First-principles data

When FeNiAsBr in No. 156 is calculated with GGA-PBEsol, the cell volume V is 63.96 Å³ and the number of formula units Z is 1.
We ran Vashishta (force field) on orthorhombic tridymite (silicon(IV) oxide) in No. 20 and found that its cell volume V is 344.9 Å³, its number of atoms in the cell is 24 and its volume per atom is 14.37 Å³.